1. NaTaN2 in R-3m, No. 166: r²SCAN with the gap of HSE06, with independent particles film's extinction coefficient k at 532 nm 0.00, film's refractive index n at 532 nm 3.02